DFT results

Q: What does r2SCAN+rVV10 give for tetragonal Tl$_2$PtSiS$_4$ (I4/mcm)?
A: The enthalpy of formation is -0.6 eV per atom.

Q: What does r²SCAN give for Na2Pb2O3 (R3c)?
A: The enthalpy of formation is -1.3 eV per atom.

Task: estimate the r²SCAN result for CuMnO3F (Imma).
Answer: enthalpy of formation -1.5 eV per atom

Task: estimate the PET-OMAD-S (machine-learned potential) result for cubic Li$_4$Zn$_4$P$_3$N (P$\bar{4}$3m).
Answer: enthalpy of formation -0.4 eV per atom

Task: estimate the r2SCAN+U result for melilite-type Sr$_2$CoGe$_2$O$_7$.
Answer: enthalpy of formation -2.4 eV per atom

Q: What does r²SCAN give for monoclinic K$_7$Nb$_6$SbO$_{21}$ (Cm) (spin polarisation off)?
A: The enthalpy of formation is -2.6 eV per atom.

Q: What does r2SCAN+rVV10 give for orthorhombic tantalum dioxide fluoride (TaO$_2$F) (Pnma)?
A: The enthalpy of formation is -3.2 eV per atom.

Q: What does vdW-DF-cx give for tetragonal LaBiOS$_2$?
A: The enthalpy of formation is -1.8 eV per atom.

Q: What does r²SCAN give for tetragonal Rb$_2$TcOF$_4$ (P4/mmm)?
A: The enthalpy of formation is -2.7 eV per atom.

Task: estimate the r²SCAN result for SrNpN3 (I4/mcm) (no spin).
Answer: enthalpy of formation -1.2 eV per atom

Task: estimate the r²SCAN result for orthorhombic SrCdPb (Pnma).
Answer: enthalpy of formation -0.6 eV per atom

Task: estimate the DFT-LDA result for D022 niobium trialuminide (I4/mmm).
Answer: enthalpy of formation -0.4 eV per atom

Task: estimate the GGA-PBE result for BaLaTe2 (R-3m).
Answer: enthalpy of formation -1.7 eV per atom

Task: estimate the GGA-PBE result for WIrGe2 (Fm-3m).
Answer: enthalpy of formation 0.3 eV per atom

Q: What does GGA-PBEsol give for CoMn (Pmmn)?
A: The enthalpy of formation is 0.0 eV per atom.

Q: What does r2SCAN+rVV10 give for KBiP2Se6 (Pc)?
A: The enthalpy of formation is -0.5 eV per atom.